Calculated properties

PET-OMat-S (machine-learned potential) gives InGa3O6 (space group Cm) a volume of the conventional unit cell of 246.2 Å³ and a number of formula units Z of 2. r2SCAN predicts that Li3Ba3CuZnGe2SiS12 (space group P1) has a volume of the conventional unit cell of 537.7 Å³ and a number of formula units Z of 1.